Calculated properties

hexagonal anhydrous calcium sulfate (CaSO4) (P-6, no. 174) / DD-r²SCANH / DD-r2SCANH minimum direct gap minus fundamental gap: 0.04 eV
silicon-arsenic-tellurium-selenium glass (7 at.% Si, 40 at.% As, 20.7 at.% Te and 32.3 at.% Se) / r²SCAN+D3 (remark: a learned potential made the glass) / formation energy: -0.025 eV atom⁻¹
InSe on WTeS / HSE06 with r²SCAN's spin-orbit shift / calculated band gap of WTeS: 1.649 eV / calculated band gap of InSe: 2.388 eV
monoclinic BaCu2(AsO4)2 (P21/c, no. 14), at 300 K / DFT-r2SCAN / lattice thermal conductivity along the a axis within a single 100 nm grain: 1.5 W/m-K / lattice thermal conductivity κ_L of an individual 100 nm crystallite along the b axis: 0.87 W/m-K / lattice thermal conductivity κ_L of an individual 100 nm crystallite along the c axis: 1.2 W/m-K
tetragonal Na2HgSiS4 (I-42m, no. 121) / HISS+SOC / calculated smallest valence-to-conduction band gap at the same k-point: 3.474 eV / hole conductivity effective mass (directional harmonic mean): 1.248 m₀
monoclinic TaAu5 (C2/m, no. 12) / DFT-r2SCAN / Drude plasma energy ħΩ_p: 4.59 eV / root mean square (RMS) electron velocity on the Fermi surface: 5.80 ×10⁵ m/s / ρ_0 × λ: 14.6 ×10⁻¹⁶ Ω m² / minimum plasma frequency: 3.28 eV / highest plasma frequency ω_p in any direction: 5.72 eV / best-axis ρλ: 9.34 ×10⁻¹⁶ Ω m²
monoclinic trivanadium tetrasulfide (V3S4) (C2/m, no. 12) / DFT-r2SCAN (remark: may be too low, without LO-TO splitting) / phonon cut-off frequency ν_max: 398 cm⁻¹
monoclinic Li2Mn3GaO8 (C2/m, no. 12) / r²SCAN+U shifted to the HSE06 gap / calculated blueshift of the absorption onset from the bandgap: 0.44 eV / absorption threshold for vertical transitions at α = 10 μm⁻¹: 4.33 eV / direct optical absorption coefficient α at λ = 589 nm: 0.00 per μm / theoretical maximum power conversion efficiency of a 0.5 μm thick solar cell from direct absorption: 6.4 %
orthorhombic Pd6Cu5Ga (Cmmm, no. 65) / DFT-r2SCAN / NN Pd–Cu separation: 2.56 angstrom / NN Pd–Ga separation: 2.57 angstrom
tetragonal SrMnAsF (P4/nmm, no. 129) / r²SCAN shifted to the HSE06 gap / calculated blueshift of the absorption onset from the bandgap: 0.03 eV / absorption threshold for vertical transitions at α = 10 μm⁻¹: 2.64 eV / direct optical absorption coefficient α at λ = 589 nm: 6.7 per μm / theoretical maximum power conversion efficiency of a 0.5 μm thick solar cell from direct absorption: 24.6 %
trigonal MgCd2Te3 (P3m1, no. 156) / DFT-r2SCAN / unit-cell edge length a: 4.619 angstrom / length of lattice vector c: 11.29 angstrom / mass per unit volume: 5.032 g cm⁻³ / average nearest-neighbor distance: 2.819 angstrom
hexagonal Nd3WO6(BO3) (P63, no. 173), (11-20) face / HSE06, with the vacuum from r²SCAN (remark: 4f levels left out) / surface IP (HSE06, most stable facet): 6.12 eV
rhombohedral BaIrCu2 (R-3m, no. 166) / DFT-r2SCAN / interband ε_2 averaged over 800–2500 nm: 23
Zr2SbP (P63/mmc) / DFT-r2SCAN / energy below which phonons contribute half of the electrical resistivity at 77 K: 18 meV
hexagonal BN (0001) deposited on α-W (111) / r²SCAN+rVV10 (remark: this method missed its lab check) / static relative permittivity of the film normal to the interface: 3.25
ZnGaAsS (R3m) / HSE06 + SOC / undoped electrical conductivity over relaxation time along the a axis at 900 K: 4.1e-05 ×10¹⁸ per Ω m s / intrinsic c-axis conductivity per unit relaxation time (σ_c/τ) at T = 900 K: 3.1e-05 ×10¹⁸ per Ω m s
W3Fe3N (Fd-3m), dilute Ga solute / DFT-r2SCAN (remark: it replaces Fe; with a chemical potential of 0.0 eV for the replaced atom) / solution energy referenced to the solute's elemental chemical potential: -0.68 eV
monoclinic La4Ni2Hg3 (P2/m, no. 10) / DFT-r2SCAN / La 5d orbital occupancy per atom: 2.5 / occupied La 5d band center relative to the Fermi level: -1.91 eV / La 4f orbital occupancy per atom: 0.2 / occupied La 4f band center relative to the Fermi level: -1.41 eV / Ni 3d orbital occupancy per atom: 8.9 / occupied Ni 3d band center relative to the Fermi level: -1.92 eV
Hg2AuInS4 (I-42m) / r²SCAN+rVV10 / unsigned quadrupole coupling constant (QCC) of S: 4.33 MHz / max. NQR freq. (S): 2.40 MHz
Pb2Ni(PO4)2 (P21/c) / r²SCAN+U / average Bader volume of Pb: 22.0 Å³ / average Bader volume of Ni: 8.9 Å³ / average Bader volume of P: 2.8 Å³ / average Bader volume of O: 14.4 Å³
V3WRu2 (Cmmm) / DFT-r2SCAN / elastic shear modulus: 121 GPa / E-modulus: 315 GPa / Poisson ratio (ν): 0.30 / mass per unit volume: 10.9 g cm⁻³ / B: 269 GPa / universal anisotropy index (5G_V/G_R + K_V/K_R − 6): 0.10
orthorhombic Nb14RhSn (Cmmm, no. 65) / DFT-r2SCAN / average Bader volume of Nb: 17.5 Å³ / average Bader volume of Rh: 20.6 Å³ / average Bader volume of Sn: 21.6 Å³
orthorhombic Pd2In (Pnma, no. 62) / DFT-r2SCAN / ρ × λ (worst axis): 23.4 ×10⁻¹⁶ Ω m²
orthorhombic SrCdCu4O6 (Pmm2, no. 25), +1.2% biaxial strain in the (001) plane / WC / electronic density of states near the Fermi level (within about 0.4 eV): 0.306 states/eV per atom